silver(I) tellurate (Pbam) by r2SCAN -> Te–O nearest-neighbor distance 1.87 angstrom, Ag–O nearest-neighbor distance 2.41 angstrom